According to r2SCAN+SOC, Sc2FeRu4RhB2 [P4/mbm] has an orbital moment per Fe atom (M ∥ c) of 0.050 μB, an orbital moment per Ru atom (M ∥ c) of 0.003 μB and a m_orb(Ru) for M ∥ a of 0.003 μB.
According to r2SCAN, K3TbGe3O8(OH)2 [Pnma] (remark: 4f levels left out) has an energy above the hull (EAH) of 0.0 meV per atom and a ρ of 3.86 g cm⁻³.
According to r2SCAN+U, a disordered solid solution of CaCoxMg1−xSi2O6 (x = 0.75) [C2/c] has an E_mix of -0.1 meV per atom, a regular-solution interaction parameter of -0.004 eV per shared site, a ρ of 3.63 g cm⁻³ and a departure of the cell volume from Vegard's law (positive if larger) of 0.0 %.
According to r2SCAN, LiRa3IrO6 [C2/c] has an Ir-projected spin moment magnitude from a calculation with spin-orbit coupling of 0.75 μB.
According to r2SCAN+U+rVV10, CuCoBr4 [I-4] has an average on-site plus induced spin moment μs per Cu of 1 μB and an average on-site plus induced spin moment μs per Co of 3 μB.
According to r2SCAN, Ba2NiPt4Sn3 [P-4m2] has a number of electrons in occupied 5p states per Ba atom of 6.0, a barycentre of the filled part of the Ba 5p band referenced to the Fermi energy of -13.33 eV, a number of electrons in occupied 3d states per Ni atom of 8.8, a barycentre of the filled part of the Ni 3d band referenced to the Fermi energy of -1.81 eV, a number of electrons in occupied 5d states per Pt atom of 9.2 and a barycentre of the filled part of the Pt 5d band referenced to the Fermi energy of -3.20 eV.
At the r2SCAN level, Ba3Pt7Sn2 [R-3m] shows a number of electrons in occupied 5p states per Ba atom of 6.0, a barycentre of the filled part of the Ba 5p band referenced to the Fermi energy of -13.58 eV, a number of electrons in occupied 5d states per Pt atom of 9.2, a barycentre of the filled part of the Pt 5d band referenced to the Fermi energy of -3.14 eV, a number of electrons in occupied 5s states per Sn atom of 1.5 and a barycentre of the filled part of the Sn 5s band referenced to the Fermi energy of -8.20 eV.
At the r2SCAN+rVV10 level, Pt5Se4 (001) [P2_1/c] on a Gd3BiO3 (100) [C2/m] substrate (remark: this method failed a lab check: work of separation) shows an interfacial work of separation of 1.55 J/m^2.